First-principles data

Calculations on TaMo$_{15}$ (space group Pm$\bar{3}$m, no. 221) with r2SCAN yield a shear modulus of 123 GPa, a Young's modulus of 321 GPa, a Poisson ratio of 0.30, a density of 10.7 g/cm³, a hydrostatic bulk modulus of 268 GPa and a universal anisotropy index of 0.26.
With r2SCAN, we obtain for Fe$_5$CoPt$_2$ (space group I4/mmm, no. 139) a reflectance (450 nm) of 54 %, a reflectance (550 nm) of 55 %, a reflectance (633 nm) of 59 % and a reflectance (650 nm) of 60 %.
With r²SCAN+rVV10 with HSE06 band edges, we obtain for H in an interstitial position in GaAl$_3$Sb$_4$ (space group P$\bar{4}$3m, no. 215) a transition level above valence band (+1/-1) of 0.54 eV and a transition level below conduction band (+1/-1) of 0.58 eV.
With r2SCAN, we obtain for Pd$_6$Cu$_2$Ga (space group Fmmm, no. 69) a bulk modulus of 174 GPa.
With r²SCAN with HSE06 band edges, we obtain for Li at the Mg position in tetragonal Mg$_2$TiO$_4$ (Wyckoff position 4c at (0.25, 0.25, 0.38)) a zero phonon line (electron capture at charge 0) of 4.16 eV, a relaxation energy (electron capture at charge 0) of 1.51 eV, a mean phonon energy (electron capture at charge 0) of 61 meV, a lower bound on the Huang Rhys factor (electron capture at charge 0) of 24.9, a classical barrier to nonradiative capture (electron capture at charge 0) of 1.16 eV and an emission peak if radiative (electron capture at charge 0) of 2.65 eV.
With r²SCAN shifted to the HSE06 gap, we obtain for HoMoO₄F (space group #14) a refractive index at long wavelengths of 1.96, an electronic permittivity of 3.84, a refractive index at 589 nm of 2.00, a birefringence at long wavelengths of 0.068, a birefringence at 589 nm of 0.075 and a Abbe number of 31.
With r²SCAN+rVV10, we obtain for FrYCuS$_3$ (space group Cmcm, no. 63) a field gradient Vzz (Fr) of 18.8 ×10²¹ V/m², a field gradient's asymmetry (Fr) of 0.23, a field gradient Vzz (Y) of 3.53 ×10²¹ V/m², a field gradient's asymmetry (Y) of 0.23, a field gradient Vzz (Cu) of -6.30 ×10²¹ V/m² and a field gradient's asymmetry (Cu) of 0.03.
With the study of adsorption in HSE06+D4 (starting from r²SCAN's structures), we obtain for the (010) surface of BiCuW2O8 (space group P2/c) (slab: large) an adsorption energy of CO by HSE06+D4 of -0.71 eV.
Calculations on p-type conduction in Ag$_2$MgGeTe$_4$ (space group I$\bar{4}$2m, no. 121) with r²SCAN + spin-orbit coupling (remark: The undoped crystal's own electrons and holes change the coefficient by 10 μV/K or more up to 10¹⁸ per cm³ at 300 K, up to 10¹⁹ at 600 K and up to 10²⁰ at 900 K, and the second set's often at heavier doping and lower temperature too. Those values, of which some even have their sign reversed, hang on the gap, and on giving electrons and holes the same relaxation time. r2SCAN usually makes a gap too narrow. HSE06 gives these bands a gap of 0.60 eV) yield a Seebeck coefficient at 300 K (doping 1e+18 per cm³) of 372 μV/K, a Seebeck coefficient at 300 K (doping 1e+19 per cm³) of 219 μV/K, a Seebeck coefficient at 300 K (doping 1e+20 per cm³) of 107 μV/K and a Seebeck coefficient at 300 K (doping 1e+21 per cm³) of 42 μV/K.
Calculations on CaPdCu$_4$ (space group P$\bar{6}$m2, no. 187) with r2SCAN yield a volume of 15.3 Å³/atom.
Calculations on K$_2$Te (111) (Fm$\bar{3}$m) deposited on Ca$_2$Si (100) (Pnma) with r²SCAN+rVV10 with HSE06 band edges yield a valence offset (film less substrate) of -2.47 eV and a conduction offset (film less substrate) of -0.37 eV.
Calculations on Sr$_2$Bi$_2$O$_5$ (space group P2$_1$/m, no. 11) with r2SCAN yield a mean phonon frequency (Sr) of 138 cm-1, a mean phonon frequency (Bi) of 114 cm-1 and a mean phonon frequency (O) of 357 cm-1.